Computed values

Zr$_{2}$WTaS$_{8}$ (P3m1) by PBEsol => density of states within about 0.4 eV of the Fermi energy 0.316 states/eV per atom
MoVZr (Imma) by r2SCAN => N_4d(E$_{F}$) of Zr in states/(eV·Zr atom) 0.79, N_3d(E$_{F}$) of V in states/(eV·V atom) 1.16, N_4d(E$_{F}$) of Mo in states/(eV·Mo atom) 0.42
Hf$_{2}$MgO$_{5}$ (Cmcm) by r2SCAN => mass-specific heat capacity at 300 K 0.333 J/(g K)
SrF$_{2}$(110) (Fm$\bar{3}$m) with a PtGe$_{2}$(110) (Pnnm) overlayer by r²SCAN+rVV10 with HSE06 band edges (remark: this method failed a lab check: a barrier's change between two metals on one substrate) => Φ$_{Bn}$ 3.38 eV, Φ$_{Bp}$ 5.69 eV
Al$_{5}$Cu (P$\bar{3}$m1) by OFR2 => volume 15.0 Å^3/atom
(100) La$_{2}$CaO$_{2}$ surface (I4/mmm), 8.2 Å film by PBEsol => work function φ 2.52 eV
wurtzite-stannite copper zinc silicon selenide by r2SCAN => Cu-projected ⟨ω$_{ph}$⟩ 122 cm^-1, Zn-projected ⟨ω$_{ph}$⟩ 138 cm^-1, Si-projected ⟨ω$_{ph}$⟩ 350 cm^-1, Se-projected ⟨ω$_{ph}$⟩ 163 cm^-1
Al$_{2}$EuSe$_{4}$ (Cccm) by r²SCAN+rVV10 => energy above the convex hull 0.0 meV atom⁻¹, E$_{coh}$ 4.39 eV/atom, density 4.78 g cm⁻³; vs experiment: Al2EuSe4 (orthorhombic): density 4.75 g/cm³ (X-ray density)